[r2SCAN meta-GGA] RhCaGe (P2₁/c): formation enthalpy = -0.79 eV/atom
[r2SCAN meta-GGA] Ag₇Mg₂Ca₃ (R3̄m): formation enthalpy = -0.23 eV/atom
[r2SCAN meta-GGA] elpasolite GaKCs₂F₆: formation enthalpy = -3.09 eV/atom
[r2SCAN meta-GGA] AlB2-type BaGa2 (P6/mmm): formation enthalpy = -0.58 eV/atom
[r2SCAN meta-GGA] GaZn₂Ti₅ (I4/mmm): formation enthalpy = -0.29 eV/atom
[r2SCAN meta-GGA] Cu₂PdMg₃ (P4/mmm): formation enthalpy = -0.28 eV/atom
[r2SCAN meta-GGA] Ti₁₂Bi₁₃La₃O₄₈ (P1): formation enthalpy = -2.56 eV/atom
[r2SCAN meta-GGA] Pt12Si5 (I4/m): formation enthalpy = -0.58 eV/atom
[r2SCAN meta-GGA] BiKTe₂ (R3m): formation enthalpy = -0.72 eV/atom
[r²SCAN+D3(BJ)] CaRbCO₃F (P6̄m2): formation enthalpy = -2.65 eV/atom
[r²SCANh] W₂Li₂O₇ (C2): formation enthalpy = -2.34 eV/atom
[r²SCAN+SOC] Al₅N₂P₂Sb (R3m): formation enthalpy = -0.51 eV/atom
[r²SCAN+U] Pu₂KI₆ (P3̄1m): formation enthalpy = -1.57 eV/atom
[r2SCAN meta-GGA] Sr2HTeF (I-4m2): formation enthalpy = -2.27 eV/atom
[r2SCAN meta-GGA] Al₃Ir₄W (P4/mmm): formation enthalpy = -0.83 eV/atom
[HSE06 hybrid DFT] CaBaSi (Pnma): formation enthalpy = -0.47 eV/atom
[DFT (PBEsol)] MoNiGe (Pnma): formation enthalpy = -0.25 eV/atom
[DFT (PBEsol)] Ni₃Rh₂Fe₃Mn₂ (P4/mmm): formation enthalpy = 0.01 eV/atom
[r2SCAN meta-GGA] Ti5Ru4Au (P4/mmm): formation enthalpy = -0.72 eV/atom
[r²SCAN+U] Mn₂Ac₂RaO₇ (I4/mmm): formation enthalpy = -2.95 eV/atom
[r2SCAN meta-GGA] PbO2 (I4/m): formation enthalpy = -0.92 eV/atom; vs experimental value: PbO2 (β, P42/mnm): formation enthalpy -66.12 kcal/mol (298 K)
[HSE06 hybrid DFT] RuLa₄Mg (F4̄3m) (remark: doubtful: it includes the strain energy of another functional's geometry): formation enthalpy = -0.26 eV/atom
[r2SCAN meta-GGA] Pd2Ag3Au6 (C2/m): formation enthalpy = -0.10 eV/atom
[r²SCAN+rVV10] RbTlS3 (P21): formation enthalpy = -0.58 eV/atom